Computed values

| Crystal | Symmetry | System | Functional | Adsorption energy of CO in the random phase approximation [eV] |
|---|---|---|---|---|
| (0 0 1)-oriented ThPd5Ga2 surface | I4/mmm | sites: 2 | RPA, on RPBE's structures | -0.02 |
| (1 1 0)-oriented LiNiAl2 surface | Fm-3m | sites: 2 | RPA, on RPBE's structures | -1.02 |